formula, symmetry, theory, result
Cr5O8, C2/m, DFT (r2SCAN), cell volume (26 atoms) 253.0 Å³; volume per atom 9.730 Å³
rhombohedral Br6Cu2Mo, #148, HSE06+D3(BJ), conventional cell volume (hexagonal axes) 661.3 Å³; number of formula units Z 3
tetragonal In2Mg6N, #123, MACE-MPA-0 (machine-learned potential), conventional cell volume 173.1 Å³; number of formula units Z 1
cubic CaO3Si perovskite, -, hybrid DFT (HSE06), volume of the conventional unit cell (5 atoms) 45.40 Å³; volume per atom 9.079 Å³
zinc-blende CSn, -, DFT-PBE, cell volume V (8 atoms) 131.0 Å³; volume per atom 16.37 Å³
rhombohedral Ga4InSb5, #160, DFT (r2SCAN), "conventional cell volume (hexagonal axes, 30 atoms) 902.7 Å³"
monoclinic N2SiZn, #14, PET-MAD-S 1.6 (machine-learned potential), cell volume 173.1 Å³; number of formula units Z 4
monoclinic Al2AsGa2N3, #8, PET-OMAD-S (machine-learned potential), unit cell volume 214.3 Å³; number of atoms in the cell 16; volume per atom 13.39 Å³
rhombohedral FLuSe, #166, SevenNet-l3i5 (machine-learned potential), volume of the conventional unit cell (hexagonal axes) 364.1 Å³; number of formula units Z 6; volume per atom 20.23 Å³
orthorhombic Nb2PtTa3, #65, MACE-MPA-0 (machine-learned potential), unit-cell volume 212.8 Å³; number of formula units Z 2
monoclinic CaLa4Mo2O12, #12, r2SCAN+U, volume of the unit cell (38 atoms) 575.7 Å³; volume per atom 15.15 Å³
rhombohedral In2SSc2, #166, HISS, "unit-cell volume (hexagonal axes, 15 atoms) 335.4 Å³"